First-principles data

1. ThMgGe₂ (I4/mmm, No. 139): r2SCAN Th-6d N(E_F) per eV per Th atom 0.089, Th-5f N(E_F) per eV per Th atom 0.064, Ge-4s N(E_F) per eV per Ge atom 0.008, Ge-4p N(E_F) per eV per Ge atom 0.081
2. RhAuSn₄ (Pbam, No. 55): r2SCAN abs. cross section per particle volume (small sphere in water, 400–700 nm) 11 μm²/μm³, abs. cross section per particle volume (small sphere in water, 700–1350 nm) 3.6 μm²/μm³